DFT results

Formula  Symmetry  Theory  Magnetic anisotropy constant K (r²SCAN, self-consistent) [MJ/m³]  E_MCA per magnetic atom (self-consistent r2SCAN+SOC) [meV]
tetragonal MnFe2CoPt4  P4/mmm, #123  r2SCAN with spin-orbit coupling, self-consistent  -4.12  -0.721